When Ca2ZnSiI (space group R3m) is calculated with r2SCAN+rVV10, the net magnetic moment is 0.00 μB per formula unit.

We ran DFT-PBE on SrPt$_2$ (space group P6/mmm) and found that its net magnetic moment is 0.00 μB per formula unit.

We ran DFT-PBE on YAu (space group Cmcm) and found that its net magnetic moment is 0.00 μB per formula unit.

We ran DFT-r2SCAN on Fe3Ni12Cu (space group P4/mmm) and found that its net magnetic moment is 17.47 μB per formula unit.

We ran HSE03 on MnCo$_2$In (space group Fm$\bar{3}$m) (remark: other calculations of this phase find no net moment) and found that its net magnetic moment is 6.89 μB per formula unit.

When Mn$_2$Ag$_2$AlS$_6$ (space group C2/m) is calculated with DFT-r2SCAN, the net magnetic moment is 6.98 μB per formula unit.

We ran r2SCAN+rVV10 on Ag$_6$MnCl$_{12}$ (space group R$\bar{3}$) (remark: the magnetic order is undecided) and found that its net magnetic moment is 1.32 μB per formula unit.

We ran DFT-r2SCAN on Rb$_2$LiMoF$_6$ (space group Fm$\bar{3}$m) (remark: other calculations of this phase find no net moment) and found that its net magnetic moment is 3.0 μB per formula unit.

We ran DFT-PBE on PbI$_2$ (space group Pbcn) and found that its net magnetic moment is 0.00 μB per formula unit.

We ran r2SCAN+rVV10 on CaCu$_3$Ga$_2$ (space group P6/mmm) and found that its net magnetic moment is 0.00 μB per formula unit.

When GaGe$_2$Sb (space group Pmma) is calculated with r2SCAN+rVV10, the net magnetic moment is 0.00 μB per formula unit.

When ScHf$_8$Sn$_3$B$_{12}$ (space group P$\bar{3}$m1) is calculated with DFT-r2SCAN, the net magnetic moment is 0.00 μB per formula unit.

When chalcopyrite-type CuPN$_2$ is calculated with B3LYP, the net magnetic moment is 0.00 μB per formula unit.

When Ta2MoN (space group Pmn21) is calculated with DFT-r2SCAN, the net magnetic moment is 0.00 μB per formula unit.

When CuPt-ordered Ga$_2$AsP (space group R3m) is calculated with DFT-HSE06, the net magnetic moment is 0.00 μB per formula unit.

When Cu$_2$InGaTe$_4$ (space group I$\bar{4}$) is calculated with DFT-r2SCAN, the net magnetic moment is 0.00 μB per formula unit.

When YHf$_3$N$_3$ (space group P2/m) is calculated with DFT-r2SCAN, the net magnetic moment is 0.00 μB per formula unit.

We ran r2SCAN+rVV10 on TaW$_6$Co (space group P4/mmm) (remark: another spin order may be lower) and found that its net magnetic moment is 2.11 μB per formula unit.

We ran DFT-r2SCAN on cerium gallate (CeGaO3) (space group Pnma) and found that its net magnetic moment is 1.0 μB per formula unit.

When tetragonal U$_3$Si is calculated with revPBE, the net magnetic moment is 0.00 μB per formula unit.

We ran r2SCAN+D4 on (CH$_5$N)(C$_2$N$_2$S$_3$) (space group P1) and found that its net magnetic moment is 0.00 μB per formula unit.

When MoCo$_4$ (space group I4/m) is calculated with DFT (LDA) (remark: another spin order may be lower), the net magnetic moment is 3.15 μB per formula unit.

We ran HSE06+D3 on I$_6$BrCl (space group P1) and found that its net magnetic moment is 0.00 μB per formula unit.

When Be$_2$N (space group Fm$\bar{3}$m) is calculated with DFT-PBE, the net magnetic moment is 0.00 μB per formula unit.